First-principles data

compound	symmetry	theory	bulk modulus [GPa]
Zr2Pd2InBi	I-42d	DFT-r2SCAN	118
Os2VAl	Fm-3m	DFT-r2SCAN	292
C15H8BrNS2	P-1	r2SCAN+rVV10	12
Y2Pd4Ga3Ge	P-4m2	DFT-r2SCAN	118
YMnCo3B	P6/mmm	DFT-r2SCAN	133
NbGa	Cmcm	DFT-r2SCAN	168
LiMgPdSn-type CrFeCoGe	-	r2SCAN+rVV10	217
Ti6Sn2Si	P-62m	DFT-r2SCAN	121
NbRhAl5	P4/mmm	DFT-r2SCAN	137
MgCdZn2S4	R3m	DFT-PBEsol	67
Sm3O3(PO4)	C2/m	DFT-r2SCAN	113
Ca2Ag3Au2	C2/m	DFT-r2SCAN	67
AlB2NSb2	P3m1	DFT-PBEsol	109
Ni3Sb2S2	I213	DFT-r2SCAN	81
V2WRh	P4/mmm	PET-OMat-S (machine-learned potential)	219
Tutton's salt Rb2Fe(SO4)2·6H2O	-	r2SCAN+U	26
FeIn2TiO6	P1	r2SCAN+U	169
FeCrTeO6	P42nm	r2SCAN+U	212
AgGaSiSe4	I-4	r2SCAN+rVV10	41
HfTa2W3C6	P4/mmm	DFT-PBEsol	350
Sr2Ni2In3	C2/m	DFT-r2SCAN	56
Fe5Ni2Pt	I4/mmm	DFT-r2SCAN	191
VIr5	Cmmm	DFT-r2SCAN	355
LTT Nd2NiO4	-	r2SCAN+U	147
Ta2O3(TeO3)2	P21/c	r2SCAN+rVV10	50
Mn2FePt	P4/mmm	DFT-r2SCAN	149
TaMoPt2	Pmm2	DFT-r2SCAN	280